[r2SCAN+rVV10] UHf2Se6 (space group C2/m): absolute value of the spin moment μS at the U site (SOC included) = 1.82 μB, total ms (with SOC) = 1.89 μB per formula unit
[r2SCAN+rVV10] tetragonal bismuth oxychloride (001) covered by fcc platinum(100), lattice match 2: shortest interatomic distance across the interface = 2.47 Å, dipole potential step across the interface = 0.958 eV
[r2SCAN meta-GGA] Ba₈Sr₂Ga (space group No. 12): d ln μ/d ln V of the magnetic moment μ = 0.25, K = 9.5 GPa
[r2SCAN+rVV10] Rb3Pr2HoTe6 (space group C2/m): n(Te 5p) per atom summed over filled states = 4.8, occupied Te 5p band center relative to the valence band maximum = -1.53 eV